First-principles data

Crystal & Symmetry & Case & Method & Result \\
\hline
strontium lutetium oxide & Cmcm & - & r²SCAN & conduction-band Fröhlich electron–phonon coupling constant 2.41; polaronic binding energy of a conduction electron 158 meV; m*$_{pol}$ (electron) 1.1 m0; hole Fröhlich parameter α$_{h}$ 4.90; hole-polaron binding energy E$_{b}$ 342 meV; averaged LO-phonon energy E$_{LO}$ 64 meV \\
MgPd$_{3}$Au$_{3}$ & P6$_{3}$/m & silver at the palladium position (Ag$_{Pd}$), 1 out of 12 & HSE & DOS within ~0.4 eV of E$_{F}$ 0.247 states/eV per atom \\
V$_{5}$Fe$_{6}$Ni & Immm & - & r2SCAN+SOC & m$_{orb}$(Ni) for M ∥ c 0.049 μ_B; orbital contribution to the Ni magnetic moment with spins oriented along the a axis 0.042 μ_B \\
CsRb$_{2}$CdF$_{5}$ & Immm & - & r²SCAN & electron DOS effective mass 0.50 m0; effective conduction band density of states (300 K) 8.9e+18 cm^-3; energy separation to the next conduction band 2.00 eV; effective mass of a hole (m*$_{h}$) 2.0 m0; m*$_{DOS}$,h 8.8 m0; N$_{V}$ (300 K) 6.5e+20 cm^-3 \\